ZrTeSeS in P21/m, No. 11 by r2SCAN+rVV10 -> interband onset 0.57 eV, sunlight absorbed by an opaque piece 60 %, daylight through a 10 nm film 41 %, width of hyperbolic range 0.00 eV, mean interband ε2 from 800 to 2500 nm 6.8
cadmium germanium phosphide chalcopyrite by r²SCAN -> bulk over shear modulus 1.90, longitudinal sound speed 5.25 km/s, transverse sound speed 2.92 km/s, mean sound speed 3.25 km/s, Debye temperature 343 K, minimum lattice thermal conductivity 0.78 W/(m K) [experiment: Debye temperature = 340 K (chalcopyrite, calorimetric, 0 K value, low-temperature specific heat)]
potassium tetrachloropalladate(II) in P4/mmm, No. 123 by r2SCAN+rVV10 and r2SCAN -> strongest infrared line 326 cm-1, strongest infrared line's intensity 158 km/mol, total infrared intensity 468 km/mol, highest polar longitudinal frequency 338 cm-1
Zr6GeP2 in P-62m, No. 189 by r²SCAN -> mean Bader charge (Zr) 0.99 e, mean Bader charge (Ge) -1.99 e, mean Bader charge (P) -1.99 e
PuTlCl5 in C2/c, No. 15 by r2SCAN+U -> magnetic moment 0.00 μB/atom
antiperovskite RhMn3N by r²SCAN -> chroma C* 0.0, lightness L* 77, redness a* 0.00, yellowness b* 0.0, least plasma energy over polarisations 3.34 eV, ratio of the second-greatest to the greatest of the three principal plasma energies 1
C12H8BrFO in Cc, No. 9 by r2SCAN+rVV10 -> distance to the next valence band 0.00 eV
AlNiGe (331) surface in F-43m, No. 216, NM calculation by r²SCAN -> surface energy 1.54 J/m2
Pt9TiMg2 in P4/mmm, No. 123 by r²SCAN -> reflectance (450 nm) 66 %, reflectance (550 nm) 68 %, reflectance (633 nm) 66 %, reflectance (650 nm) 65 %
ReCa2Na2O6 in C2/m, No. 12 by r²SCAN -> energy above hull 82 meV/atom, cohesive energy 5.14 eV/atom, density 4.39 g/cm³, formation energy with spin-orbit coupling -2.332 eV/atom
Na2HfSi2O7 in P-1, interstitial H, in the growth that favours it most by r2SCAN with HSE06 band edges -> formation energy with Fermi level in mid gap 0.97 eV
Pm-3m SrTiO3(100) on Fm-3m MgO(100) by r2SCAN+rVV10 -> work of separation 0.751 J/m², shortest distance across 1.93 Å, interface dipole 0.407 eV
Ga2GeTe in I-42d, No. 122, native Te interstitial (Te_{i}) by r2SCAN+rVV10 with HSE06 band edges (remark: further charges may be stable) -> transition level above valence band (0/-2) 1.03 eV, transition level below conduction band (0/-2) 0.11 eV
NaSbI4 in C2/m, No. 12 by r2SCAN+rVV10 -> calculated band gap 1.65 eV
Ba2CuAs2O8 in P-1, No. 2 by HSE06 -> sizes of the largest moments within atomic spheres (Cu) 0.74 μB
NiRb2P2 in Cmcm, No. 63 by r2SCAN+rVV10 -> field gradient Vzz (Ni) -3.98 ×10²¹ V/m², field gradient's asymmetry (Ni) 0.28, quadrupole coupling size (Ni) 15.6 MHz, highest NQR line (Ni) 7.89 MHz, field gradient Vzz (P) 6.21 ×10²¹ V/m², field gradient's asymmetry (P) 0.18
InCu2La3 in P4/mmm, No. 123 by r²SCAN -> field gradient Vzz (Cu) 0.44 ×10²¹ V/m², field gradient's asymmetry (Cu) 0.00, quadrupole coupling size (Cu) 2.33 MHz, highest NQR line (Cu) 1.17 MHz, field gradient Vzz (In) -10.2 ×10²¹ V/m², field gradient's asymmetry (In) 0.00
Cs6H4S in Cmcm by r²SCAN -> r2SCAN gap without the coupling 2.79 eV
Sn2CaSb in P4/mmm, No. 123, biaxially strained by -4.5% in the (001) plane by PET-OMat-S (machine-learned potential) -> volume 27.8 Å³/atom
Cd5TeS4 in I-4m2, No. 119, at 300 kelvin by r2SCAN+rVV10 -> lattice thermal conductivity (a) 4.0 W/(m K), lattice thermal conductivity (b) 4.0 W/(m K), lattice thermal conductivity (c) 2.4 W/(m K)
a-Mg2Nb2O7–GaN interface by r2SCAN with hybrid band edges (remark: a learned potential made the glass) -> hole barrier 1.486 eV
Zr3LiTe6 (0001) surface in P-3m1, No. 164 by r2SCAN+D4 -> surface energy 0.14 J/m2
YCu2 in Imma by PET-OMATPES (a learned potential that was trained on r2SCAN), at its own relaxed structure and not DFT's -> formation energy -0.26 eV/atom
Fe2CdS4 in P-3m1, No. 164 by r²SCAN -> density 3.89 g/cm³, energy above competing phases 103 meV/atom, cohesive energy 3.69 eV/atom